Simulation summary

crystal; symmetry; system; theory; valence-band deformation potential [eV]
orthorhombic Zr3N4; -; -; strained cells' levels (r²SCAN, without spin-orbit coupling); 2.6
Lu3Au3Bi2Sb2 (lutetium gold bismuth antimonide); I2_13; temperature: 600, bands: hse06, carriers: holes, doping: 19; strained cells' levels (r²SCAN, without spin-orbit coupling); 0.8
Zn2WO4 (zinc tungsten oxide); C2/c; -; strained cells' levels (r²SCAN, without spin-orbit coupling); 3.6
Sn2SeS; Pmn21; temperature: 900, bands: hse06, carriers: holes, doping: 19; strained cells' levels (r²SCAN, without spin-orbit coupling); 3.8
Cu2HgTiSe4 (copper mercury titanium selenide); I-42m; temperature: 600, bands: hse06, carriers: holes, doping: 19; strained cells' levels (r²SCAN, without spin-orbit coupling); 1.3